[PET-OMat-S (machine-learned potential)] MgTiAgTl (F-43m): cell volume (Z = 4) = 314.6 Å³, volume per atom = 19.66 Å³
[r2SCAN+D3(BJ)-ATM] YScAsTe (R3m): cell volume (hexagonal axes, Z = 3) = 295.6 Å³
[PET-OMat-S (machine-learned potential)] GdGa2 (P6/mmm): cell volume = 64.89 Å³, number of atoms in the cell = 3
[revPBE] isoferroplatinum (Pt3Fe): cell volume = 60.66 Å³, number of formula units Z = 1
[r2SCAN meta-GGA] Cr3Pt2N2 (P-3m1): cell volume = 79.38 Å³, number of formula units Z = 1
[MACE-MPA-0 (machine-learned potential)] Ga2AlSb3 (Imm2): cell volume (12 atoms) = 357.8 Å³
[DFT (PBEsol)] WVC2 (Pmm2): cell volume (4 atoms) = 38.83 Å³
[r2SCAN meta-GGA] rock-salt MgSe (Fm-3m): cell volume = 163.2 Å³, number of atoms in the cell = 8
[HSE06 hybrid DFT] Mg3HfTi2Pd6 (Cmmm): cell volume (Z = 2) = 397.6 Å³
[r2SCAN meta-GGA] TaOSe (Cmmm): cell volume (12 atoms) = 198.0 Å³
[MS0] Sc2In2GaN5 (R-3m): cell volume (hexagonal axes) = 346.3 Å³, number of formula units Z = 3, volume per atom = 11.54 Å³
[EAM (force field)] Fe2PtPd (Pmmm): cell volume = 52.01 Å³, number of atoms in the cell = 4
[r2SCAN meta-GGA] HfAuIn (F-43m): cell volume (Z = 4) = 264.6 Å³, volume per atom = 22.05 Å³
[DFT-LDA] SrCuBi (P6_3/mmc): cell volume = 154.0 Å³, number of atoms in the cell = 6, volume per atom = 25.66 Å³
[DFT (PBEsol)] CeOS (F-43m): cell volume (12 atoms) = 217.7 Å³, volume per atom = 18.14 Å³
[r2SCAN meta-GGA] SrCeN2 (R-3m): cell volume (hexagonal axes, 12 atoms) = 205.7 Å³